| formula | space group | method | formation enthalpy [eV per atom] |
|---|---|---|---|
| Zr₃Fe₈Sn | R3m | DFT (r2SCAN) | -0.2 |